First-principles data

Ca4Rh4SnSi2GeN4 in Pm; HSE06; unit cell volume (16 atoms) 265.9 Å³; volume per atom 16.62 Å³
Zn₂In₂S₅ in #160; revPBE; unit cell volume (hexagonal axes) 639.6 Å³; number of atoms in the cell 27; volume per atom 23.69 Å³
ErMnO3 in Pnma; r2SCAN+U; unit cell volume 222.2 Å³; number of formula units Z 4
K2Cd2W2Te4Br3Cl3 in P-3; r2SCAN+rVV10; cell volume (64 atoms) 1823 Å³
AuAg₂Sb in #156; LDA; cell volume (4 atoms) 74.96 Å³
LiPb2InS4 in C2/m; r2SCAN+rVV10; volume of the conventional unit cell 361.8 Å³; number of formula units Z 2
CaMnInO₄ in #74; r2SCAN+U+rVV10; cell volume 368.8 Å³; number of atoms in the cell 28
wurtzite GaAs; Tersoff (force field); volume of the unit cell 90.29 Å³; number of formula units Z 2; volume per atom 22.57 Å³
C₇H₁₅B₁₀N in #2; r2SCAN+rVV10; unit cell volume 580.1 Å³; number of atoms in the cell 66
CuAu-ordered InGaP2 in P-4m2; PBEsol; unit cell volume 90.17 Å³; number of formula units Z 1
CsYSe₂ in #194; r2SCAN+rVV10; unit cell volume (8 atoms) 255.0 Å³; volume per atom 31.88 Å³
SbNH₃Cl₅ in #1; optB86b-vdW; volume of the unit cell 211.4 Å³; number of formula units Z 1